First-principles data

[r²SCAN+SOC] inverse perovskite Sr3GeO in Pnma, valence-band holes (remark: The undoped crystal's own electrons and holes change the coefficient by 10 μV/K or more up to 10¹⁸ per cm³ at 600 K and up to 10¹⁹ at 900 K, and the second set's often at heavier doping and lower temperature too. Those values hang on the gap, and on giving electrons and holes the same relaxation time. r2SCAN usually makes a gap too narrow. HSE06 gives these bands a gap of 0.70 eV): thermoelectric power at 300 K and a carrier density of 1e+18 cm⁻³ = 389 μV/K, thermoelectric power at 300 K and a carrier density of 1e+19 cm⁻³ = 209 μV/K, thermoelectric power at 300 K and a carrier density of 1e+20 cm⁻³ = 91 μV/K
[HSE06+SOC] Ag1 Cu1 In2 Te4 in I-42m, valence-band holes: thermoelectric power at 300 K and a carrier density of 1e+18 cm⁻³ = 428 μV/K, thermoelectric power at 300 K and a carrier density of 1e+19 cm⁻³ = 240 μV/K, thermoelectric power at 300 K and a carrier density of 1e+20 cm⁻³ = 91 μV/K, thermoelectric power at 300 K and a carrier density of 1e+21 cm⁻³ = 27 μV/K
[r²SCAN+SOC] hexagonal perovskite Ba5Nb4O15, electron carriers: thermoelectric power at 300 K and a carrier density of 1e+18 cm⁻³ = -569 μV/K, thermoelectric power at 300 K and a carrier density of 1e+19 cm⁻³ = -373 μV/K, thermoelectric power at 300 K and a carrier density of 1e+20 cm⁻³ = -200 μV/K, thermoelectric power at 300 K and a carrier density of 1e+21 cm⁻³ = -111 μV/K
[HSE06+SOC] Cd2Ge2AsP3 in C2, electrons: thermoelectric power at 300 K and a carrier density of 1e+18 cm⁻³ = -198 μV/K, thermoelectric power at 300 K and a carrier density of 1e+19 cm⁻³ = -63 μV/K, thermoelectric power at 300 K and a carrier density of 1e+20 cm⁻³ = -64 μV/K
[HSE06+SOC] B9 Ba3 In1 O18 in P6_3/m, electron carriers: thermoelectric power at 300 K and a carrier density of 1e+18 cm⁻³ = -427 μV/K, thermoelectric power at 300 K and a carrier density of 1e+19 cm⁻³ = -234 μV/K, thermoelectric power at 300 K and a carrier density of 1e+21 cm⁻³ = -13 μV/K
[r²SCAN+SOC] ordered Zr0.5Ti0.5Se2 in P2/m, valence-band holes (remark: The undoped crystal's own electrons and holes change the coefficient by 10 μV/K or more up to 10¹⁹ per cm³ at 300 K, up to 10²⁰ at 600 K and up to 10²⁰ at 900 K, and the second set's often at heavier doping and lower temperature too. Those values hang on the overlap, and on giving electrons and holes the same relaxation time. r2SCAN can close a real gap. HSE06 gives these bands a gap of 0.23 eV): thermoelectric power at 300 K and a carrier density of 1e+18 cm⁻³ = 21 μV/K, thermoelectric power at 300 K and a carrier density of 1e+19 cm⁻³ = 33 μV/K, thermoelectric power at 300 K and a carrier density of 1e+20 cm⁻³ = 79 μV/K, thermoelectric power at 300 K and a carrier density of 1e+21 cm⁻³ = 27 μV/K
[HSE06+SOC] YSc3(BO3)4 in P-1, electrons: thermoelectric power at 300 K and a carrier density of 1e+18 cm⁻³ = -575 μV/K, thermoelectric power at 300 K and a carrier density of 1e+19 cm⁻³ = -379 μV/K, thermoelectric power at 300 K and a carrier density of 1e+20 cm⁻³ = -203 μV/K, thermoelectric power at 300 K and a carrier density of 1e+21 cm⁻³ = -87 μV/K
[r²SCAN+SOC] ScSnNbO6 in P42nm, electrons: thermoelectric power at 300 K and a carrier density of 1e+18 cm⁻³ = -530 μV/K, thermoelectric power at 300 K and a carrier density of 1e+19 cm⁻³ = -333 μV/K, thermoelectric power at 300 K and a carrier density of 1e+20 cm⁻³ = -154 μV/K, thermoelectric power at 300 K and a carrier density of 1e+21 cm⁻³ = -46 μV/K
[r²SCAN+SOC] Bi1 Cu1 O1 Te1 in P4/nmm, electron carriers (remark: The undoped crystal's own electrons and holes change the coefficient by 10 μV/K or more up to 10²⁰ per cm³ at 300 K, up to 10²⁰ at 600 K and up to 10²¹ at 900 K, and the second set's often at heavier doping and lower temperature too. Those values, of which some even have their sign reversed, hang on the overlap, and on giving electrons and holes the same relaxation time. r2SCAN can close a real gap. HSE06 gives these bands a gap of 0.20 eV): thermoelectric power at 300 K and a carrier density of 1e+19 cm⁻³ = -5 μV/K, thermoelectric power at 300 K and a carrier density of 1e+20 cm⁻³ = -83 μV/K, thermoelectric power at 300 K and a carrier density of 1e+21 cm⁻³ = -40 μV/K
[r²SCAN+SOC] Al2 Mg1 Se4 in R-3m, valence-band holes: thermoelectric power at 300 K and a carrier density of 1e+18 cm⁻³ = 503 μV/K, thermoelectric power at 300 K and a carrier density of 1e+19 cm⁻³ = 306 μV/K, thermoelectric power at 300 K and a carrier density of 1e+20 cm⁻³ = 121 μV/K, thermoelectric power at 300 K and a carrier density of 1e+21 cm⁻³ = 59 μV/K
[HSE06+SOC] O1 Se1 Zr1 in P2_13, electron carriers: thermoelectric power at 300 K and a carrier density of 1e+18 cm⁻³ = -631 μV/K, thermoelectric power at 300 K and a carrier density of 1e+19 cm⁻³ = -433 μV/K, thermoelectric power at 300 K and a carrier density of 1e+20 cm⁻³ = -243 μV/K, thermoelectric power at 300 K and a carrier density of 1e+21 cm⁻³ = -93 μV/K
[r²SCAN+SOC] Ga1 La3 O6 in Cmc2_1, valence-band holes (remark: The holes are so heavy that they may hop rather than move in bands, which the calculation assumes): thermoelectric power at 300 K and a carrier density of 1e+18 cm⁻³ = 721 μV/K, thermoelectric power at 300 K and a carrier density of 1e+19 cm⁻³ = 523 μV/K, thermoelectric power at 300 K and a carrier density of 1e+20 cm⁻³ = 325 μV/K, thermoelectric power at 300 K and a carrier density of 1e+21 cm⁻³ = 133 μV/K
[r²SCAN+SOC] hexagonal Na3P in P63/mmc, electrons: thermoelectric power at 300 K and a carrier density of 1e+18 cm⁻³ = -249 μV/K, thermoelectric power at 300 K and a carrier density of 1e+19 cm⁻³ = -92 μV/K, thermoelectric power at 300 K and a carrier density of 1e+20 cm⁻³ = -26 μV/K
[HSE06+SOC] YScWO6 in P-31c, holes: thermoelectric power at 300 K and a carrier density of 1e+18 cm⁻³ = 795 μV/K, thermoelectric power at 300 K and a carrier density of 1e+19 cm⁻³ = 597 μV/K, thermoelectric power at 300 K and a carrier density of 1e+20 cm⁻³ = 399 μV/K, thermoelectric power at 300 K and a carrier density of 1e+21 cm⁻³ = 206 μV/K
[r²SCAN+SOC] Rb1 S2 Sb1 in P-1, electron carriers: thermoelectric power at 300 K and a carrier density of 1e+18 cm⁻³ = -617 μV/K, thermoelectric power at 300 K and a carrier density of 1e+19 cm⁻³ = -419 μV/K, thermoelectric power at 300 K and a carrier density of 1e+20 cm⁻³ = -225 μV/K, thermoelectric power at 300 K and a carrier density of 1e+21 cm⁻³ = -66 μV/K
[r²SCAN+SOC] anti-Ruddlesden-Popper Ba4Sb2O in I4/mmm, holes (remark: The undoped crystal's own electrons and holes change the coefficient by 10 μV/K or more up to 10¹⁸ per cm³ at 900 K, and the second set's often at heavier doping and lower temperature too. Those values hang on the gap, and on giving electrons and holes the same relaxation time. r2SCAN usually makes a gap too narrow. HSE06 gives these bands a gap of 0.95 eV): thermoelectric power at 300 K and a carrier density of 1e+18 cm⁻³ = 393 μV/K, thermoelectric power at 300 K and a carrier density of 1e+19 cm⁻³ = 206 μV/K, thermoelectric power at 300 K and a carrier density of 1e+20 cm⁻³ = 67 μV/K, thermoelectric power at 300 K and a carrier density of 1e+21 cm⁻³ = 29 μV/K